DFT results

* yttrium hydride oxide (YHO) in P$\bar{4}$3m: the Bethe-Salpeter equation (on r2SCAN's bands) BSE binding energy of the lowest singlet exciton 0.516 eV, splitting between the lowest singlet and the lowest bright exciton 0.000 meV, total oscillator strength density of the lowest-lying bright exciton 2.87 per nm³, f$_{osc}$ (first bright exciton, optimal polarization) 2.9 per nm³
* scheelite YLF: the Bethe-Salpeter equation (on r2SCAN's bands) BSE binding energy of the lowest singlet exciton 2.575 eV, splitting between the lowest singlet and the lowest bright exciton 26 meV, total oscillator strength density of the lowest-lying bright exciton 0.37 per nm³, f$_{osc}$ (first bright exciton, optimal polarization) 0.6 per nm³, energy of the lowest singlet exciton relative to the lowest triplet 145.9 meV
* Ba2(ClO4)Cl3 in Pmn21, gap: HSE06: the Bethe-Salpeter equation (on r2SCAN's bands) BSE binding energy of the lowest singlet exciton 1.706 eV
* Cs2PdI4 in Immm, orthorhombic: the Bethe-Salpeter equation (on r2SCAN's bands) BSE binding energy of the lowest singlet exciton 1.756 eV, splitting between the lowest singlet and the lowest bright exciton 791 meV, total oscillator strength density of the lowest-lying bright exciton 0.32 per nm³, energy of the lowest singlet exciton relative to the lowest triplet 475.7 meV
* Rb2GeCl6 in Fm-3m: the Bethe-Salpeter equation (on r2SCAN's bands) BSE binding energy of the lowest singlet exciton 1.163 eV, splitting between the lowest singlet and the lowest bright exciton 631 meV, total oscillator strength density of the lowest-lying bright exciton 0.82 per nm³, energy of the lowest singlet exciton relative to the lowest triplet 227.8 meV
* PbUO$_{2}$F$_{4}$ in C2/m: the Bethe-Salpeter equation (on r2SCAN's bands) BSE binding energy of the lowest singlet exciton 2.202 eV, splitting between the lowest singlet and the lowest bright exciton 1192 meV, energy of the lowest singlet exciton relative to the lowest triplet 769.8 meV
* Cs3BeH5 in I4/mcm: the Bethe-Salpeter equation (on r2SCAN's bands) BSE binding energy of the lowest singlet exciton 0.479 eV
* Rb2TiO3 in Cmcm, gap: HSE06: the Bethe-Salpeter equation (on r2SCAN's bands) BSE binding energy of the lowest singlet exciton 1.650 eV, splitting between the lowest singlet and the lowest bright exciton 58 meV, total oscillator strength density of the lowest-lying bright exciton 0.55 per nm³, f$_{osc}$ (first bright exciton, optimal polarization) 1.7 per nm³, energy of the lowest singlet exciton relative to the lowest triplet 72.9 meV
* strontium mercury chloride (SrHgCl$_{4}$) in I4$_{1}$/a: the Bethe-Salpeter equation (on r2SCAN's bands) BSE binding energy of the lowest singlet exciton 0.829 eV, splitting between the lowest singlet and the lowest bright exciton 0.000 meV, total oscillator strength density of the lowest-lying bright exciton 1.11 per nm³, f$_{osc}$ (first bright exciton, optimal polarization) 3.3 per nm³, energy of the lowest singlet exciton relative to the lowest triplet 701.4 meV
* Cu$_{2}$O$_{2}$S in I$\bar{4}$: the Bethe-Salpeter equation (on r2SCAN's bands) BSE binding energy of the lowest singlet exciton 0.388 eV, energy difference ΔE between the first non-dark singlet state and the lowest singlet state 0.000 meV, energy of the lowest singlet exciton relative to the lowest triplet 251.3 meV
* α-NaOH in Cmcm: the Bethe-Salpeter equation (on r2SCAN's bands) BSE binding energy of the lowest singlet exciton 1.327 eV, splitting between the lowest singlet and the lowest bright exciton 0.000 meV, energy difference ΔE between the first non-dark singlet state and the lowest singlet state 0.000 meV, total oscillator strength density of the lowest-lying bright exciton 1.85 per nm³, f$_{osc}$ (first bright exciton, optimal polarization) 5.6 per nm³, energy of the lowest singlet exciton relative to the lowest triplet 243.9 meV
* Ba2PdTiO6 in Fm-3m: the Bethe-Salpeter equation (on r2SCAN's bands) BSE binding energy of the lowest singlet exciton 0.151 eV